Simulation summary

PET-OMat-S (machine-learned potential) run on Cr3W2N5 (P-6m2) (remark: without LO-TO splitting) finished: highest-frequency Γ mode without LO–TO splitting = 592 cm^-1
r2SCANh run on Nb2CaO4 (Pbcm) (remark: without LO-TO splitting) finished: highest-frequency Γ mode without LO–TO splitting = 724 cm^-1
r2SCAN+U run on TaMnSr2O6 (P2_1/c) (remark: without LO-TO splitting) finished: highest-frequency Γ mode without LO–TO splitting = 842 cm^-1
PET-OMAD-S (machine-learned potential) run on Ca2WO5 (C2) (remark: without LO-TO splitting) finished: highest-frequency Γ mode without LO–TO splitting = 806 cm^-1